DFT results

Calculations on orthorhombic Pb₄SeS₃ [Cmmm] with r2SCAN+rVV10 yield an energy above hull of 5 meV/atom, a cohesive energy of 3.71 eV/atom, a density of 7.75 g/cm³ and a formation energy with spin-orbit coupling of -0.549 eV/atom.